Calculated properties

At the PET-OMat-S (machine-learned potential) level, LiSeAsS (Cm) shows a unit cell volume (Z = 2) of 168.0 Å³ and a volume per atom of 21.00 Å³.

At the r2SCAN+U level, F3Fe (R-3, No. 148) shows a unit cell volume (hexagonal axes) of 337.2 Å³ and a number of atoms in the cell of 24.